Computed values

crystal, symmetry, functional, remark, result
Cu₂GaO₄Sc, P3̄m1, MACE-MPA-0 (machine-learned potential), -, volume of the conventional unit cell 99.35 Å³; number of formula units Z 1
GeSn2, P3m1, HISS, -, volume of the conventional unit cell 364.9 Å³; number of atoms in the cell 12
O₈PbRb₂Se₂, R3̄m, DFT (r2SCAN), -, volume of the conventional unit cell (hexagonal axes) 636.7 Å³; number of atoms in the cell 39
Al₂As₄Bi₃In₅, R3m, SevenNet-l3i5 (machine-learned potential), -, "volume of the conventional unit cell (hexagonal axes, Z = 3) 1357 Å³"
CuNiP, F-43m, DFT-PBEsol, -, volume of the conventional unit cell (Z = 4) 148.1 Å³
Ga₂SeSi, Fdd2, vdW-DF-cx, -, volume of the conventional unit cell 761.9 Å³; number of formula units Z 8; volume per atom 23.81 Å³
CuMoO₄, Cmcm, DFT (r2SCAN), -, volume of the conventional unit cell (24 atoms) 306.2 Å³
HgS, P3₂21, DFT (LDA), doubtful: it relaxed to a cell whose proportions differ from the given one's by over 8%, volume of the conventional unit cell 121.1 Å³; number of atoms in the cell 6